Calculated properties

crystal & space group & method & refractive index n for 589 nm light polarised at 29° to the c axis & n (E ∥ b, λ = 589 nm) & index of refraction at 44° to the a-axis for a wavelength of 589 nm \\
\hline
C$_{12}$H$_{16}$CuN$_{4}$O$_{4}$ & P2$_{1}$/c & r2SCAN+rVV10 shifted to the HSE06 gap & 1.60 & 1.61 & 1.67 \\